Simulation summary

Within LDA, TaN (P-62m) is found to have a volume of the conventional unit cell (Z = 3) of 66.02 Å³.
AgTa2F12 (P-1) was studied in r2SCAN+rVV10, where its volume of the conventional unit cell (Z = 1) equals 208.9 Å³.
PbSi₄C₃Ge₂ (I-4m2) was studied in SCAN, where its volume of the conventional unit cell equals 312.7 Å³ and its number of atoms in the cell equals 20.
Within r2SCAN, Cr2Pt3 (I4/mmm) (remark: doubtful: it relaxed to a cell whose proportions differ from the given one's by over 8%) is found to have a volume of the conventional unit cell of 148.7 Å³ and a number of formula units Z of 2.
Within PBE, paraelectric NbLiO₃ is found to have a volume of the conventional unit cell (hexagonal axes, Z = 6) of 325.6 Å³.
Tb5Ni2In (I4/mcm) was studied in r2SCAN, where its volume of the conventional unit cell equals 789.1 Å³ and its number of atoms in the cell equals 32.
Within PET-OMat-S (machine-learned potential), In₈Mg (I4/mmm) is found to have a volume of the conventional unit cell of 478.9 Å³ and a number of atoms in the cell of 18.
Within r2SCAN, Hf3Ir (I-42m) is found to have a volume of the conventional unit cell of 643.2 Å³, a number of formula units Z of 8 and a volume per atom of 20.10 Å³.
TcHfBa₂O₆ (Fm-3m) was studied in r2SCAN, where its volume of the conventional unit cell (40 atoms) equals 554.0 Å³.
Ni₅CoFe₄Mn₂ (Pmm2) was studied in PBEsol, where its volume of the conventional unit cell (Z = 1) equals 126.8 Å³.
Within PBE+D3, zinc-blende ZnSe (F-43m) is found to have a volume of the conventional unit cell of 181.5 Å³ and a number of formula units Z of 4.
Ti₄GeC₂S (P-6m2) was studied in r2SCAN, where its volume of the conventional unit cell (8 atoms) equals 103.2 Å³ and its volume per atom equals 12.90 Å³.
hexagonal GaTe (P6₃/mmc) was studied in r2SCAN+rVV10, where its volume of the conventional unit cell equals 244.6 Å³ and its number of formula units Z equals 4.
Within PET-MAD-S 1.6 (machine-learned potential), Na2N2Cl (C2/m) is found to have a volume of the conventional unit cell of 167.4 Å³, a number of formula units Z of 2 and a volume per atom of 16.74 Å³.
Within r2SCAN, VAgGe (P4/nmm) is found to have a volume of the conventional unit cell (Z = 2) of 98.24 Å³ and a volume per atom of 16.37 Å³.
TiHf₂N₂ (C2/m) was studied in r2SCAN, where its volume of the conventional unit cell (20 atoms) equals 260.4 Å³ and its volume per atom equals 13.02 Å³.
Within MACE-MPA-0 (machine-learned potential), Sn₃SeTe₂ (C2/c) is found to have a volume of the conventional unit cell of 744.7 Å³ and a number of atoms in the cell of 24.
Within PBE, vacancy-ordered double perovskite SnRb₂Br₆ is found to have a volume of the conventional unit cell of 1331 Å³, a number of atoms in the cell of 36 and a volume per atom of 36.96 Å³.
Within PBE+U, Na2NiF6 (Fm-3m) is found to have a volume of the conventional unit cell (36 atoms) of 448.6 Å³.
Within PET-OMat-S (machine-learned potential), Mg2TiO4 (P4122) is found to have a volume of the conventional unit cell (Z = 4) of 309.6 Å³ and a volume per atom of 11.06 Å³.
BiMnCsCl₆ (P312) was studied in PET-OMat-S (machine-learned potential), where its volume of the conventional unit cell (9 atoms) equals 323.9 Å³.
Fe3Si (Pm-3n) was studied in PET-OMat-S (machine-learned potential), where its volume of the conventional unit cell (Z = 2) equals 90.88 Å³.
Within r2SCAN, In₅BP₃Sb₃ (P3m1) is found to have a volume of the conventional unit cell (12 atoms) of 330.2 Å³.
Within HSE06+D3, α-AgGaO2 (R-3m) is found to have a volume of the conventional unit cell (hexagonal axes, 12 atoms) of 140.4 Å³.
Al₂PtPd₂ (C2) was studied in PET-OMat-S (machine-learned potential), where its volume of the conventional unit cell equals 312.2 Å³, its number of formula units Z equals 4 and its volume per atom equals 15.61 Å³.
Within mBEEF, AuAgIr₂Hf₈ (I4/mmm) is found to have a volume of the conventional unit cell (24 atoms) of 455.3 Å³.
Within HSE06+D3, KInS2 (I4/mcm) is found to have a volume of the conventional unit cell of 381.1 Å³, a number of formula units Z of 4 and a volume per atom of 23.82 Å³.
Al₂Zr₃Si (C2/c) was studied in r2SCAN, where its volume of the conventional unit cell (24 atoms) equals 461.3 Å³.
Within r2SCAN, InY₈Se₄ (I4/m) is found to have a volume of the conventional unit cell (26 atoms) of 715.4 Å³ and a volume per atom of 27.51 Å³.
cubic GeTe (Fm-3m) was studied in LDA, where its volume of the conventional unit cell equals 202.6 Å³, its number of atoms in the cell equals 8 and its volume per atom equals 25.32 Å³.
Within PBE, pyrophanite (MnTiO3) (R-3) is found to have a volume of the conventional unit cell (hexagonal axes) of 328.9 Å³ and a number of atoms in the cell of 30.
Within GFN1-xTB (tight binding), V₂N (P4₂/mnm) is found to have a volume of the conventional unit cell (Z = 2) of 62.53 Å³.